formula; symmetry; case; functional; remark; static dielectric constant ε0
AlGa3P2Sb2; C2; -3% biaxial strain in the (100) plane; PBEsol; doubtful; 14.8
CaCu3Sn4O12; Im-3, no. 204; -; r2SCAN and HSE06; -; 18.3
Cs2LiInCl6; P-3m1, no. 164; -; PBEsol; -; 8.9
Rb3OI; P63/mmc; -; r2SCAN and r2SCAN+rVV10; -; 8.4